SrAgPt2Sn (I-4m2, no. 119) (in the SrMgPt2Sn lattice) was studied in r²SCAN, where its electronic density of states near the Fermi level (within about 0.2 eV) equals 0.469 states/eV per atom, its free-carrier plasma energy averaged over all directions equals 5.146 eV, its Drude ħω_p (ab-plane component) equals 5.274 eV, its free-carrier plasma energy in the c direction equals 4.879 eV, its bulk resistivity × MFP, directional mean equals 13.75 10⁻¹⁶ Ω m² and its ρ0λ within the basal plane equals 13.04 10⁻¹⁶ Ω m².
ScRu2BP (Cmcm, no. 63) was studied in HSE, where its electronic density of states near the Fermi level (within about 0.2 eV) equals 0.330 states/eV per atom.